At the HSE06 with independent particles, at long wavelengths level, CdSiAsP (I2₁2₁2₁, no. 24) (wavelength: 589) shows a HSE06 independent-particle refractive index in the long-wavelength limit of 3.03 and a long-wavelength birefringence in the independent-particle approximation with HSE06 bands of 0.030.